Formula & Space group & System & Theory & Remark & Result \\
\hline
AuGaTi$_2$ & #123 & - & r2SCAN & - & 3d-projected electron count per Ti site in the occupied bands 2.9; DOS-weighted average of E − E$_F$ over occupied Ti 3d states -1.81 eV; 5d-projected electron count per Au site in the occupied bands 9.6; DOS-weighted average of E − E$_F$ over occupied Au 5d states -5.32 eV; 4s-projected electron count per Ga site in the occupied bands 1.1; DOS-weighted average of E − E$_F$ over occupied Ga 4s states -7.01 eV \\
FePSr & #129 & - & r2SCAN+SOC & - & MAE density 0.45 MJ/m³; E$_{MAE}$ 0.19 meV per magnetic atom \\
Co3Si & P63/mmc & +3% biaxial strain in the (10-10) plane & GFN1-xTB (tight binding) & without LO-TO splitting & maximum zone-center phonon frequency (no LO-TO splitting) 391 cm^-1 \\
Au$_3$O$_2$Rb$_9$ & #164 & - & r2SCAN & has imaginary modes & most imaginary phonon frequency -19 cm^-1; highest lattice vibrational frequency 283 cm^-1 \\
Na$_3$S$_6$Sr$_2$U & #12 & - & r2SCAN+rVV10 & - & electron density-of-states effective mass 14 m_e; N$_c$ at 300 K 1.4e+21 cm^-3; energy difference from the first conduction band to the next with the same spin 0.00 eV; density-of-states mass m$_d$* for holes 24 m_e; effective density of states in the valence band at 300 K 2.9e+21 cm^-3; energy separation to the next valence band of the same spin 0.53 eV \\
BaCeCuTe$_3$ & #63 & - & HSE06 & - & calculated E$_g$ 1.4 eV \\
Ba$_4$Ir$_3$O$_{18}$Sr$_2$Ta$_3$ & #164 & - & HSE06 & - & calculated minimum vertical gap between the valence and conduction bands 3.32 eV \\
F$_4$ITl$_5$ & #12 & - & r2SCAN+rVV10 & - & E(VB) − E(VB−1) 0.14 eV \\
BrMoO$_4$Sm & #2 & - & r2SCAN & - & conduction-band effective mass 1.40 m_e \\
Bi$_2$MgTe$_4$ & #166 & conduction-band electrons & r2SCAN+SOC & The undoped crystal's own electrons and holes change the coefficient by 10 μV/K or more up to 10¹⁹ per cm³ at 600 K and up to 10¹⁹ at 900 K, and the second set's often at heavier doping and lower temperature too. Those values hang on the gap, and on giving electrons and holes the same relaxation time. r2SCAN usually makes a gap too narrow. HSE06 gives these bands a gap of 0.32 eV & highest power factor normalised by the relaxation time at 300 K with a Seebeck coefficient of magnitude no less than 100 microvolts per K 2.3 ×10¹⁰ W/(m K² s); highest power factor normalised by the relaxation time at 600 K with a Seebeck coefficient of magnitude no less than 100 microvolts per K 6.4 ×10¹⁰ W/(m K² s); highest power factor normalised by the relaxation time at 900 K with a Seebeck coefficient of magnitude no less than 100 microvolts per K 17 ×10¹⁰ W/(m K² s) \\
Ca4SbI5 & C2/m & - & r2SCAN+rVV10 shifted to the HSE06 gap & - & calculated absorption onset energy minus bandgap 0.05 eV; energy at which direct absorption first reaches 10 per micrometre 3.31 eV; α$_{dir}$(589 nm) 0.00 per μm; maximum theoretical PV efficiency for a 0.5-micrometer-thick absorber (direct absorption only) 16.3 % \\
GdPt$_2$ & #227 & - & r2SCAN & - & L* value 81; CIELAB red-green coordinate a* 3; b* (CIELAB color) -2; colour coordinate C* (CIELAB) 4 \\
Y3O3S & R-3 & at 300 K & r2SCAN & - & κ$_{ph}$ 12 W m⁻¹ K⁻¹; lattice thermal conductivity without isotope scattering 12 W m⁻¹ K⁻¹; phonon thermal conductivity for a grain size of 100 nm 6.8 W m⁻¹ K⁻¹; thermal diffusivity of the lattice 6.0 mm²/s; volumetric specific heat at constant volume 2.01 MJ/(m³ K); heat-capacity-weighted relative anharmonic linewidth (% of phonon frequency) 1.2 \\
(001) Ba$_{12}$Pt$_5$Rh surface & #12 & outermost layer 3 Ba, subsurface 3 Pt & r2SCAN+rVV10 & - & vacuum work function 2.6 eV \\
gallium antimonide/AlAsSb (93.75% Sb) on a (001) GaSb substrate & - & - & HSE06+SOC & - & CBO (AlAs$_{0.0625}$Sb$_{0.9375}$ relative to GaSb) 0.419 eV; VBO (GaSb relative to AlAs$_{0.0625}$Sb$_{0.9375}$) 0.493 eV; calculated bandgap of GaSb 0.589 eV; calculated bandgap of AlAs$_{0.0625}$Sb$_{0.9375}$ 1.50 eV \\
(10$\bar{1}$0) In$_3$Ni$_2$Sr surface & #191 & non-spin-polarized & r2SCAN & - & E$_{surf}$ 0.9 J m⁻² \\
Tl2InSe3 & C2/c & - & r2SCAN+rVV10 & - & calculated E$_g$ 0.0 eV \\
Rb4Cu3PuCl12 & Fmmm & - & r2SCAN+U+rVV10 & - & DOS-weighted average of E − E$_F$ over occupied Pu 5f states -1.87 eV; 3p-projected electron count per Cl site in the occupied bands 5.5; DOS-weighted average of E − E$_F$ over occupied Cl 3p states -3.14 eV \\
In3TaO7 & P-1 & - & r2SCAN & - & incompressibility K 162 GPa \\
NaV(HPO4)2 & C2/c & - & r2SCAN+U & - & G 30.6 GPa; elastic modulus (E) 79.6 GPa; ν 0.30; calculated density 2.80 g cm⁻³; incompressibility K 49.2 GPa; universal anisotropy index (5G_V/G$_R$ + K$_V$/K$_R$ − 6) 5.1 \\
Pnma Ba3GeO(010) on Ia-3 Lu2O3(100) & - & - & r2SCAN+rVV10 with HSE06 band edges & - & VBO (Ba$_3$GeO relative to Lu$_2$O$_3$) 4.29 eV; CBO (Ba$_3$GeO relative to Lu$_2$O$_3$) -0.84 eV \\
La$_6$P$_5$Se & #12 & - & r2SCAN+rVV10 & - & plasma frequency 2.90 eV; rms electron group velocity at E$_F$ 6.64 ×10⁵ m/s; ρ$_{0λ}$ product 39.2 ×10⁻¹⁶ Ω m²; minimum plasma frequency 2.79 eV; plasma frequency along the direction where it is highest 2.99 eV; ρλ product along the best axis 36.3 ×10⁻¹⁶ Ω m² \\
Al$_3$La$_2$Pd$_4$Si & #115 & - & r2SCAN & - & nearest-neighbour bond length d(Pd–Al) 2.52 Å; nearest-neighbour bond length d(Pd–Si) 2.52 Å; nearest-neighbour bond length d(La–Al) 3.30 Å \\
CrRhTa$_2$V$_2$ & #6 & - & HSE06 & - & calculated E$_g$ 0.0 eV \\
C$_2$PS$_3$Y$_6$ & #12 & - & r2SCAN & - & 4d-projected electron count per Y site in the occupied bands 1.9; 2p-projected electron count per C site in the occupied bands 3.4; DOS-weighted average of E − E$_F$ over occupied C 2p states -1.95 eV; 3p-projected electron count per P site in the occupied bands 4.0; DOS-weighted average of E − E$_F$ over occupied P 3p states -3.06 eV; 3p-projected electron count per S site in the occupied bands 4.7 \\
CoRuO4 & P21/c & - & r2SCAN+U & - & calculated E$_g$ 0.4 eV \\
BaZn$_5$ & #63 & - & r2SCAN & - & total e–ph coupling constant 0.45; relative contribution of the three lowest phonon branches to λ 19 %; superconducting critical temperature T$_c$ 0.45 K; superconducting Tc from anisotropic theory 0.47 K; superconducting transition temperature from the McMillan formula 0.52 K; T$_c$^AD 0.53 K \\
Ba3Sc2NpO9 & P-3m1 & - & r2SCAN & - & volume per atom 15 Å³/atom \\
(10$\bar{1}$0) Al$_3$FeLa$_3$Si$_2$ surface & #189 & 12.2 Å thick film & r2SCAN & - & E$_{surf}$ 1.0 J m⁻² \\
AgBr$_6$KOs & #149 & - & r2SCAN+rVV10 & - & energy separation to the next valence band of the same spin 0.22 eV \\
AlCu$_2$InS$_2$Se$_2$ & #1 & - & GW (G₀W₀@r2SCAN) & - & QP weight at the VBM 0.71; CBM quasiparticle weight Z 0.79 \\
Ba3Sc2O5F2 & I4/mmm & holes & r2SCAN+SOC & - & S (600 K, doping 1e+18 cm⁻³) 717 μV K⁻¹; S (600 K, doping 1e+19 cm⁻³) 519 μV K⁻¹; S (600 K, doping 1e+20 cm⁻³) 322 μV K⁻¹; S (600 K, doping 1e+21 cm⁻³) 140 μV K⁻¹ \\